Simulation summary

rhombohedral AlInNSb (No. 160) by MACE-MPA-0 (machine-learned potential) -> cell volume (hexagonal axes, Z = 3) 264.3 Å³
monoclinic KOH·4H2O (No. 14) by r²SCAN+rVV10 -> volume of the conventional unit cell (Z = 4) 524.4 Å³, volume per atom 8.740 Å³